Simulation summary

At the PBEsol+DMFT level, Ti3W (space group No. 71) shows a linear specific heat coefficient γ of 14.280 mJ/(mol K²). At the PBEsol+DMFT level, Ti2Pt6B (space group Fm-3m) shows a linear specific heat coefficient γ of 55.269 mJ/(mol K²). At the PBEsol+DMFT level, Co2Si (space group No. 225) shows a linear specific heat coefficient γ of 16.923 mJ/(mol K²). According to PBEsol+DMFT, TiAlSb (space group P4/nmm) has a linear specific heat coefficient γ of 7.665 mJ/(mol K²).